Calculated properties

crystal; space group; system; theory; remark; result
Sc₃Si; Pnma, orthorhombic; -; DFT-r2SCAN; -; "electrons per atom (filled shells, Sc 3d) 1.8; band centre from the Fermi level (filled shells, Sc 3d) -1.26 eV; electrons per atom (filled shells, Si 3p) 3.5; band centre from the Fermi level (filled shells, Si 3p) -2.57 eV"
CaMgHf2O6; P42/nmc; -; DFT-r2SCAN; -; "shear modulus 106 GPa; Young's modulus 267 GPa"
Sc₄TiO₈; C2/m, monoclinic; -1.5% biaxial strain in the (010) plane; DFT-r2SCAN; -; calculated band gap 3.21 eV
ReB2-type WB2; P63/mmc; (10-11) surface, ending in B over B and W; DFT-r2SCAN; -; tensile surface stress averaged over directions 3.9 N/m
PuCo₂Si₂; I4/mmm, tetragonal; -; DFT-r2SCAN; -; "states at the Fermi level per eV per atom of its element (Pu 6d) 0.20; states at the Fermi level per eV per atom of its element (Pu 5f) 0.70; states at the Fermi level per eV per atom of its element (Co 3d) 0.17; states at the Fermi level per eV per atom of its element (Si 3p) 0.056"
MnCo7; Im-3m; -; DFT-r2SCAN; -; "largest atomic moment 3.40 μB; magnetisation 2.19 T; size of the spin polarisation at Fermi level 59 %; lead of parallel spins over the best other order 188 meV per magnetic atom"
BaSrGa; C2/m; -; DFT-r2SCAN; -; formation energy -0.31 eV/atom
La₂MgAu₃Al₄; P4̄m2, tetragonal; -; DFT-r2SCAN; -; "reflectance (450 nm) 51 %; reflectance (550 nm) 50 %; reflectance (633 nm) 48 %; reflectance (650 nm) 48 %"
B4 zinc(II) oxide; -; Ce substitutional on Zn; r2SCAN with HSE06 band edges; further charges may be stable; emission width at 300 K (hole capture at charge +1) 0.42 eV
BiMgGaS₄; P4/nnc, tetragonal; -; r2SCAN+rVV10; -; "shear modulus 20 GPa; Young's modulus 51 GPa"
RbCuPdS₅; P2₁/m, monoclinic; -; DFT-r2SCAN; -; "field gradient Vzz (Rb) 1.94 ×10²¹ V/m²; field gradient's asymmetry (Rb) 0.10; quadrupole coupling size (Rb) 6.25 MHz; highest NQR line (Rb) 3.13 MHz; field gradient Vzz (Cu) 2.41 ×10²¹ V/m²; field gradient's asymmetry (Cu) 0.08"
CaFe₅As₃; P2₁/m, monoclinic; -; DFT-r2SCAN; -; "density 6.62 g/cm³; energy above competing phases 41 meV/atom; cohesive energy 4.10 eV/atom; states at Fermi level 0.40 per eV per atom"
Hf₂CSb; P6₃/mmc, hexagonal; -; DFT-r2SCAN; -; bulk modulus 153 GPa
HfZrCN; I4̄m2, tetragonal; P substitutional on C, 1 in 8; mBEEF; -; density of states within about 0.4 eV of the Fermi level 0.246 states/eV per atom
AgBiSF₂; Cmcm, orthorhombic; -; DFT-r2SCAN; -; "energy above hull 52 meV/atom; cohesive energy 3.42 eV/atom; density 6.52 g/cm³; formation energy with spin-orbit coupling -1.355 eV/atom"
Zr₂Co₄P₃; P6̄2m, hexagonal; -; DFT-r2SCAN; -; "magnetisation 0.054 T; spin polarisation at Fermi level 81 %"
CsLiSr₂I₆; R3, rhombohedral; -; r2SCAN+rVV10; -; "energy above hull 79 meV/atom; cohesive energy 3.24 eV/atom; density 3.97 g/cm³; formation energy with spin-orbit coupling -1.727 eV/atom"
amorphous Ta2O5; -; holes trapped by the film itself; DFT-HSE06; "this method failed its lab check; a learned potential made the glass"; "standard deviation over sites of the transition level above valence band (+2/+1) 0.28 eV; standard deviation over sites of the transition level above valence band (+1/0) 0.08 eV; standard deviation over sites of the transition level above valence band (+2/0) 0.17 eV"
LaNiSn2; Cmcm; +0.8% biaxial strain in the (001) plane; DFT-r2SCAN; -; "density of states within about 0.2 eV of the Fermi level 0.446 states/eV per atom; energy relative to the unstrained cell 1.253 meV/atom; mean in-plane stress, positive in tension 1.107 GPa"
Li5RuO6; C2/m; -; DFT-r2SCAN; -; "mean Bader basin volume (Li) 2.8 Å³; mean Bader basin volume (Ru) 8.7 Å³; mean Bader basin volume (O) 13.0 Å³"
CoS2; Pa-3; (100) surface, ending in S over Co; DFT-r2SCAN; -; moment within spheres of topmost atoms (Co) 1.05 μB
C₁₂H₁₀Br₂CdN₄S₂; C2/c, monoclinic; -; r2SCAN+rVV10; -; bulk modulus 21 GPa
Ta₂Pd₃Se₈; Pbam, orthorhombic; -; DFT-r2SCAN; -; "field gradient Vzz (Ta) -17.3 ×10²¹ V/m²; field gradient's asymmetry (Ta) 0.34; quadrupole coupling size (Ta) 1329 MHz; highest NQR line (Ta) 281 MHz"
V2Ni3Rh3; Pmmm; -; DFT-r2SCAN; -; "unscreened plasma energy of free electrons 3.41 eV; least unscreened plasma energy over polarisations 2.93 eV; lowest plasmon 23.80 eV; plasmonic quality −ε1/ε2 at 633 nm 0.18; sunlight absorbed by an opaque piece 30 %; daylight through a 10 nm film 8 %"
Pb₂Cu₇(AsO₄)₆; P1̄, triclinic; -; DFT-r2SCAN; -; electron effective mass 9.10 m_e
CdI2-type hafnium ditelluride; -; +1.5% shear strain between [1-100] and [11-20]; r2SCAN+D3(BJ); -; "density of states within about 0.2 eV of the Fermi level 0.163 states/eV per atom; mean Fermi velocity 3.693 10⁵ m/s; energy relative to the unstrained cell 0.715 meV/atom; shear stress 0.505 GPa"
Sr₆Nb₂O₁₁; P1, triclinic; -; DFT-r2SCAN; -; "hole mass (at 12° from a) 4.4 m_e; hole mass (at 13° from the normal to the ac plane) 8.8 m_e"
CaLaPd4Si4; P4/mmm; -; DFT-r2SCAN; -; "permittivity at 633 nm (ε1) -7.1; permittivity at 633 nm (ε2) 8.9"
Rb₂MgPa₂Te₆; C2/m, monoclinic; -; r2SCAN+rVV10; -; "band centre from the valence band top (filled shells, Te 5s) -10.73 eV; electrons per atom (filled shells, Te 5p) 4.7; band centre from the valence band top (filled shells, Te 5p) -2.33 eV"
HfTiN2; P4/mmm; -; PBEsol with spin–orbit coupling; -; "electron phonon coupling lambda 0.85; three lowest branches share of lambda 40 %; superconducting temperature 12 K; superconducting temperature anisotropic 14 K; superconducting temperature by McMillan's formula 13 K; superconducting temperature by Allen and Dynes formula 14 K"
CaAg₅Al₇; Imm2, orthorhombic; -; DFT-r2SCAN; -; "colour CIELAB (L*) 85; colour CIELAB (a*) 1; colour CIELAB (b*) -1; colour CIELAB (C*) 2"
CGe₂Si₅; I4̄2m, tetragonal; +0.75% shear strain between [110] and [001]; DFT-HSE06; -; "mean distance to the nearest neighbour 2.105 Å; shortest distance from C to its first shell of neighbours 1.945 Å; longest distance from C to its first shell of neighbours 1.951 Å"